| Crystal | Symmetry | Theory | Remark | Lowest plasmon excitation energy (polarization-averaged or polarized along the best-conducting direction) [eV] |
|---|---|---|---|---|
| BaPPt | P-6m2 | r2SCAN, for the best-conducting or the mean polarisation | above a zero of ε1 at 1.02 eV that is too damped to count | 12.19 |